DFT results

Within DFT (r2SCAN), Sr₂BiIrO₆ in P2₁/c, monoclinic is found to have a largest spin moment within a sphere of 0.79 μB, a mean spin splitting in the top 1 eV of filled states of 0.046 eV, a mean spin splitting in the bottom 1 eV of empty states of 0.050 eV, a largest spin polarisation of a current of 46 % and a best other order less best altermagnet of 4.9 meV per magnetic atom.
Electrons in the conduction band of α-gallium phosphate was studied in r2SCAN+SOC, where its Seebeck coefficient at 300 K (doping 1e+18 per cm³) equals -404 μV/K, its Seebeck coefficient at 300 K (doping 1e+19 per cm³) equals -214 μV/K and its Seebeck coefficient at 300 K (doping 1e+20 per cm³) equals -69 μV/K.
AgCdInSe₃ in Cm, monoclinic was studied in GW (G₀W₀@HSE06), where its quasiparticle weight at valence top equals 0.78 and its quasiparticle weight at conduction bottom equals 0.81.
Ag₃BS₃ in C2/c, monoclinic was studied in DFT (r2SCAN), where its field gradient Vzz (B) equals 2.36 ×10²¹ V/m², its field gradient's asymmetry (B) equals 0.06, its quadrupole coupling size (B) equals 2.31 MHz and its highest NQR line (B) equals 1.16 MHz.
InGa₃AsSb₃ in Cm, monoclinic (at 3 GPa) was studied in r2SCAN+SOC, where its volume equals 22.3 Å³/atom.
In₂AlGaP₂Sb₂ in Cm, monoclinic was studied in revTPSS (remark: doubtful: it includes the strain energy of another functional's geometry), where its energy of formation equals -0.14 eV/atom.
CeNi2Ge2 in I4/mmm was studied in DFT (r2SCAN), where its largest spin moment within a sphere equals 0.80 μB.
LiIrIn₂ in Fm3̄m, cubic was studied in DFT (r2SCAN), where its plasma frequency equals 7.10 eV, its rms Fermi velocity equals 9.68 ×10⁵ m/s and its resistivity times mean free path equals 9.72 ×10⁻¹⁶ Ω m².
Within vdW-DF3-opt2, LaPt₂Cu₂ in P4/mmm, tetragonal is found to have a density of states within about 0.2 eV of the Fermi level of 0.397 states/eV per atom.
The iodine self-interstitial (Iᵢ) in lead bromide iodide in Pnma, orthorhombic was studied in r2SCAN+rVV10 with HSE06 band edges (remark: further charges may be stable), where its zero phonon line (electron capture at charge 0) equals 1.66 eV, its relaxation energy (electron capture at charge 0) equals 0.82 eV, its mean phonon energy (electron capture at charge 0) equals 13 meV, its lower bound on the Huang Rhys factor (electron capture at charge 0) equals 60.9, its classical barrier to nonradiative capture (electron capture at charge 0) equals 0.21 eV and its emission peak if radiative (electron capture at charge 0) equals 0.83 eV.
lithium peroxide in P6̄2m, hexagonal (T/K = 300) was studied in DFT (r2SCAN), where its lattice thermal conductivity within one 100 nm grain (a) equals 5.9 W/(m K), its lattice thermal conductivity within one 100 nm grain (b) equals 5.9 W/(m K) and its lattice thermal conductivity within one 100 nm grain (c) equals 9.5 W/(m K).
Within DFT (r2SCAN), CoMn₂S₄ in Fd3̄m, cubic is found to have a theoretical whole band gap of the insulating spin of 0.68 eV.
Within r2SCAN+rVV10, Ba2Bi in Pnma is found to have a states at the Fermi level of 0.071 per eV per atom.
Within DFT (PBEsol), LuBiV₂O₈ in I4̄, tetragonal is found to have a density of 7.151 g/cm³, a mean distance to the nearest neighbour of 1.830 Å, a lattice constant a of 5.030 Å, a lattice constant c of 11.27 Å and a mean distance from the Bi site to its 8 nearest neighbours of 2.419 Å.
Sc₅Pt₄Al in P4/mmm, tetragonal was studied in DFT (r2SCAN), where its permittivity at 633 nm (ε1) equals -5.8 and its permittivity at 633 nm (ε2) equals 10.
A15 Ta₃Sn was studied in PBEsol+SOC, where its superconducting temperature at other mu star (0.10) equals 23 K and its superconducting temperature at other mu star (0.16) equals 18 K.
Within hybrid DFT (HSE06), Y₅Ru₂O₁₂ in C2/m, monoclinic is found to have an electronic permittivity of 5.27, a refractive index of 2.29, a birefringence of 0.693, a reflectance below the gap of 0.154 and an electronic polarisability of 34.9 Å³ per formula unit.
BiMg₂InO₆ in R3, rhombohedral was studied in DFT (r2SCAN), where its theoretical least direct gap equals 1.80 eV and its theoretical band gap with spin-orbit coupling equals 1.76 eV.
Mg₁₅Cu in P6̄m2, hexagonal was studied in DFT (r2SCAN), where its unscreened plasma energy of free electrons equals 6.06 eV, its least unscreened plasma energy over polarisations equals 5.94 eV, its lowest plasmon equals 11.03 eV, its plasmonic quality −ε1/ε2 at 633 nm equals 3.3, its sunlight absorbed by an opaque piece equals 12 % and its daylight through a 10 nm film equals 23 %.
tetragonal MoSi₂(001)/tetragonal SrNb₄O₆(001) was studied in r2SCAN+rVV10, where its work of separation equals 1.23 J/m², its shortest distance across equals 3.07 Å and its contact potential equals 2.77 eV.
Within DFT (r2SCAN), LaAu₂Ge₂ in I4/mmm, tetragonal is found to have a volume of 21.0 Å³/atom.
Within DFT (r2SCAN), TaW₇ in P4/mmm, tetragonal is found to have a mean phonon frequency (Ta) of 169 cm-1 and a mean phonon frequency (W) of 164 cm-1.
A fluorine atom occupying an oxygen lattice site (FO) in cesium scandium molybdate in P3̄m1, trigonal (crystallographic site 2d, x/a = 1/3, y/b = 2/3, z/c = 0.06) was studied in hybrid DFT (HSE06), where its transition level above valence band (+1/0) equals 3.88 eV and its transition level below conduction band (+1/0) equals 1.33 eV.
Within DFT (r2SCAN), Ti₃VS₆ in P3̄1c, trigonal is found to have a shear modulus of 59.3 GPa, a Young's modulus of 141 GPa, a Poisson ratio of 0.19, a density of 3.62 g/cm³, a hydrostatic bulk modulus of 75.1 GPa and a universal anisotropy index of 0.12.